First-principles data

Task: estimate the DD-RSH-CAM result for a carbon-for-phosphorus substitution (C_P) in Zn2CuCa2P3 in P6_3/mmc (Wyckoff position 4f (1/3, 2/3, 0.07)).
Answer: (0/-1) acceptor level above the valence band 0.02 eV and (0/-1) acceptor level below the conduction band 0.92 eV

Task: estimate the r2SCAN+rVV10 with HSE06 band edges result for Te on Zn's site in Zn4Te3Se in P-43m.
Answer: (-1/-2) double acceptor level above the valence band 1.48 eV and (-1/-2) double acceptor level below the conduction band 0.60 eV

Task: estimate the r2SCAN with HSE06 band edges result for a lanthanum-for-mercury substitution (La_Hg) in HgCu2GeSeS3 in Cm.
Answer: (+1/0) donor level above the valence band 0.94 eV and (+1/0) donor level below the conduction band 0.01 eV

Task: estimate the hybrid DFT (HSE06) result for a sodium interstitial (Na_i) in non-crystalline aluminum-nitrogen-oxygen (42.9 at.% Al, 14.3 at.% N and 42.9 at.% O) (averaged over sites) (remark: this method failed its lab check in oxides; a learned potential made the glass; the carrier often lies away from the defect).
Answer: (+1/0) donor level above the valence band 4.41 eV and (+1/0) donor level below the conduction band 0.16 eV

Q: What does r2SCAN with HSE06 band edges give for antisite magnesium on the silicon sublattice (Mg_Si) in wurtzite-stannite MgCu2SiS4?
A: The (0/-1) acceptor level above the valence band is 0.18 eV, the (0/-1) acceptor level below the conduction band is 2.89 eV, the (-1/-2) double acceptor level above the valence band is 0.64 eV and the (-1/-2) double acceptor level below the conduction band is 2.42 eV.

Task: estimate the r2SCAN with HSE06 band edges result for a nitrogen-for-oxygen substitution (N_O) in aluminium tetraoxycarbide in Cmc2_1 (position 4a, x/a = 0, y/b = 0.2, z/c = 0.84).
Answer: (+1/0) donor level above the valence band 0.53 eV, (+1/0) donor level below the conduction band 4.65 eV, (0/-1) acceptor level above the valence band 2.30 eV and (0/-1) acceptor level below the conduction band 2.88 eV

Q: What does PBE0 give for a vacancy of Hf next to interstitial H in HfSiO4 in I41/amd?
A: The (-1/-3) transition level above the valence band is 2.28 eV.

Task: estimate the DD-RSH-CAM result for a sulfur-for-oxygen substitution (S_O) in C16H12N2O8 in P-1 (2i position, fractional coordinates 0.25, 0.5, 0.7).
Answer: (+1/0) donor level above the valence band 0.82 eV, (+1/0) donor level below the conduction band 3.92 eV, (0/-1) acceptor level above the valence band 4.26 eV and (0/-1) acceptor level below the conduction band 0.48 eV